First-principles data

Interstitial hydrogen in Ge₂SeS in No. 26 (in the growth environment that most promotes this defect) was studied in r2SCAN+rVV10 with HSE06 band edges (remark: further charges may be stable), where its energy of defect formation with the Fermi level at the gap centre equals 1.61 eV.

Ti₃Al in No. 223 was studied in PBEsol+DMFT, where its largest paramagnetic-state d-shell local moment at long times equals 0.279 μB, its largest unscreened (instantaneous) d-shell local moment equals 1.678 μB and its quasiparticle mass renormalization equals 1.295.

Within r²SCAN, Zr₄AuC₂S in No. 187 is found to have a N(EF) of 0.46 per eV per atom.

The arsenic–tellurium complex (As_Ga–Te_As) in ZB GaAs was studied in HSE06 (remark: at or just beyond a band edge in HSE06), where its charge-state transition level (+1/+2) referenced to the VBM equals 0.01 eV and its charge-state transition level (+1/+2) under the CBM equals 1.34 eV.